{"formula": "Pt2NiSi6", "sg": "P-3m1", "xc": "SevenNet-l3i5 (machine-learned potential)", "bulk elastic modulus [GPa]": 139}
{"formula": "rhombohedral FeMoF6", "sg": "No. 148", "xc": "r2SCAN+U", "bulk elastic modulus [GPa]": 28}
{"formula": "tetragonal TiAg2", "sg": "No. 129", "xc": "DFT-HSE06", "bulk elastic modulus [GPa]": 98}
{"formula": "orthorhombic LaIrAs2", "sg": "No. 63", "xc": "DFT-r2SCAN", "bulk elastic modulus [GPa]": 117}
{"formula": "cubic RuIrGa2", "sg": "No. 225", "xc": "DFT-r2SCAN", "bulk elastic modulus [GPa]": 240}
{"formula": "orthorhombic Ce2SiO4Te", "sg": "No. 57", "xc": "r2SCAN+U", "bulk elastic modulus [GPa]": 110}
{"formula": "MgCoNiIn", "sg": "F-43m", "xc": "PET-OMat-S (machine-learned potential)", "bulk elastic modulus [GPa]": 112}
{"formula": "cubic FeIn12", "sg": "No. 204", "xc": "SevenNet-l3i5 (machine-learned potential)", "bulk elastic modulus [GPa]": 38}
{"formula": "monoclinic AlRhO3", "sg": "No. 12", "xc": "DFT-r2SCAN", "bulk elastic modulus [GPa]": 199}
{"formula": "triclinic C14H18Cu2N2O14", "sg": "No. 2", "xc": "r2SCAN+rVV10", "bulk elastic modulus [GPa]": 28}
{"formula": "hexagonal CdSnS2", "sg": "No. 186", "xc": "rVV10", "bulk elastic modulus [GPa]": 37}
{"formula": "tetragonal Mo2Ru5AlB2", "sg": "No. 127", "xc": "DFT-r2SCAN", "bulk elastic modulus [GPa]": 293}
{"formula": "monoclinic Ru4Fe2NiAl7", "sg": "No. 12", "xc": "PET-OMat-S (machine-learned potential)", "bulk elastic modulus [GPa]": 179}
{"formula": "cubic AgSn3Te4", "sg": "No. 221", "xc": "DFT-r2SCAN", "bulk elastic modulus [GPa]": 48}
{"formula": "AuIn2Sn", "sg": "P-3m1", "xc": "DFT-PBEsol", "bulk elastic modulus [GPa]": 62}
{"formula": "orthorhombic AuSi", "sg": "No. 63", "xc": "r2SCAN+rVV10", "bulk elastic modulus [GPa]": 63}
{"formula": "tetragonal HgInAt4", "sg": "No. 82", "xc": "PET-MAD-S 1.6 (machine-learned potential)", "remark": "doubtful: it relaxed to a cell whose proportions differ from the given one's by over 8%", "bulk elastic modulus [GPa]": 10}
{"formula": "cubic La3MgO", "sg": "No. 221", "xc": "r2SCAN+rVV10", "bulk elastic modulus [GPa]": 60}
{"formula": "tetragonal VCr2", "sg": "No. 139", "xc": "DFT-r2SCAN", "bulk elastic modulus [GPa]": 113}
{"formula": "TiAu5", "sg": "Cmmm", "xc": "DFT-PBEsol", "bulk elastic modulus [GPa]": 170}
{"formula": "PtAg8", "sg": "I4/mmm", "xc": "EAM (force field)", "bulk elastic modulus [GPa]": 104}
{"formula": "CsTlCu2O2", "sg": "Pmmn", "xc": "r2SCAN+U", "bulk elastic modulus [GPa]": 23}
{"formula": "monoclinic ZrMoO4", "sg": "No. 12", "xc": "r2SCAN+U", "bulk elastic modulus [GPa]": 222}
{"formula": "rhombohedral BaAgCuZn", "sg": "No. 160", "xc": "SevenNet-l3i5 (machine-learned potential)", "bulk elastic modulus [GPa]": 44}
{"formula": "trigonal BiIn3Te2", "sg": "No. 164", "xc": "r2SCAN+rVV10", "bulk elastic modulus [GPa]": 50}
{"formula": "hexagonal MgPd3Au2", "sg": "No. 189", "xc": "DFT-r2SCAN", "bulk elastic modulus [GPa]": 147}
{"formula": "CaBe2Ge2-type YIr2Si2", "xc": "DFT-r2SCAN", "bulk elastic modulus [GPa]": 194}
{"formula": "orthorhombic TaVCr", "sg": "No. 63", "xc": "DFT-PBEsol", "bulk elastic modulus [GPa]": 236}
{"formula": "Mo2WB2", "sg": "P4/mbm", "xc": "DFT-PBEsol", "bulk elastic modulus [GPa]": 331}
{"formula": "tetragonal NiPt4S5", "sg": "No. 131", "xc": "DFT-r2SCAN", "bulk elastic modulus [GPa]": 135}
{"formula": "monoclinic RhIr3Ge4", "sg": "No. 6", "xc": "DFT-r2SCAN", "bulk elastic modulus [GPa]": 179}
{"formula": "hexagonal ordered EuAg3Al0.5Ga1.5", "sg": "No. 187", "xc": "DFT-PBEsol", "bulk elastic modulus [GPa]": 80}